Calculations on the (112) surface plane of tetragonal AgAuF4 (silver tetrafluoroaurate) (space group #140) (F-terminated, with 2 F beneath) with r²SCAN yield a specific surface energy of 0.3 J/m2.
Calculations on the monoclinic NaMn3O6 (100) surface (space group #12) (9.4 Å thick layer) with r²SCAN (remark: doubtful: it includes the strain energy of another functional's geometry) yield a specific surface energy of 1.0 J/m2.
With r²SCAN, we obtain for the triclinic Tb2CuGe4O12 (111) surface (space group #2) (GeO-terminated, with O beneath) a specific surface energy of 0.8 J/m2.
With r²SCAN, we obtain for the orthorhombic ScNiSn (101) surface (space group #62) (non-spin-polarized) a specific surface energy of 1.2 J/m2.
With r²SCAN, we obtain for the hexagonal Ca5Sb3 (11-22) surface (space group #193) a specific surface energy of 0.6 J/m2.
With PBEsol, we obtain for the (010) surface of GaAlAsSb (space group Pmm2) (14.6 Å film) a specific surface energy of 0.6 J/m2.
With r²SCAN, we obtain for the orthorhombic Ni7Ge4 (100) surface (space group #44) (Ni7Ge4-terminated, with Ni7Ge4 beneath) a specific surface energy of 1.5 J/m2.
Calculations on the (210) surface plane of orthorhombic UO3 (uranium(VI) oxide) (space group #19) with r²SCAN yield a specific surface energy of 0.7 J/m2.
With r²SCAN, we obtain for the (1-31) surface of Lu7Bi8AlO32 (space group C2) (remark: may be polar) a specific surface energy of 1.1 J/m2.
Calculations on the α-manganese arsenide (0001) surface (terminated by half a plane of Mn, with As beneath) with r²SCAN yield a specific surface energy of 1.3 J/m2.
With r²SCAN, we obtain for the orthorhombic NbWB3 (010) surface (space group #63) (W-terminated, with B beneath) a specific surface energy of 3.1 J/m2.
With r²SCAN, we obtain for the orthorhombic LaTiTaO6 (001) surface (space group #33) a specific surface energy of 1.2 J/m2.
Calculations on the (100) surface of CaRhGa3 (space group I4mm) (12.6 Å film) with r2SCAN+rVV10 (remark: doubtful: the cell's symmetry or starting geometry may have kept it from a lower structure) yield a specific surface energy of 1.3 J/m2.
Calculations on the (10-14) surface of LuNiP (space group P63/mmc) (no spin) with r²SCAN yield a specific surface energy of 1.6 J/m2.
Calculations on the orthorhombic Cs2CoO3 (001) surface (space group #64) (CsO-terminated, with CsO and Co beneath) with r2SCAN+U yield a specific surface energy of 0.2 J/m2.
Calculations on the chalcopyrite BeSnAs2 (114) surface with r2SCAN+rVV10 yield a specific surface energy of 1.1 J/m2.